- LiMgGaO3 in #44: LDA unit cell volume 104.2 Å³, number of atoms in the cell 12, volume per atom 8.682 Å³
- YMo16O44 in #1: r2SCAN+U unit cell volume (61 atoms) 952.8 Å³
- dihafnium silicide in #140: PET-OMAD-S (machine-learned potential) unit cell volume 218.7 Å³, number of atoms in the cell 12, volume per atom 18.22 Å³
- SrPtAs2O5 in #15: r²SCAN unit cell volume 1130 Å³, number of formula units Z 8